| formula | space group | theory | result |
|---|---|---|---|
| Rh$_4$MnCa$_2$Sb$_3$ | P-4m2 | DFT-r2SCAN | convex hull distance ΔE$_{hull}$ 39 meV atom⁻¹; E$_{coh}$ 4.42 eV per atom; density of states at the Fermi level 0.50 per eV per atom; band-structure Sommerfeld coefficient γ$_{band}$ 11.7 mJ/(mol K²); density 7.46 g/cm³; spin-orbit-corrected formation energy per atom -0.738 eV per atom |
| Pd$_2$Sr$_8$P | C2/m | r2SCAN+rVV10 | convex hull distance ΔE$_{hull}$ 116 meV atom⁻¹; E$_{coh}$ 2.97 eV per atom; density of states at the Fermi level 0.74 per eV per atom; band-structure Sommerfeld coefficient γ$_{band}$ 19.2 mJ/(mol K²); density 3.45 g/cm³ |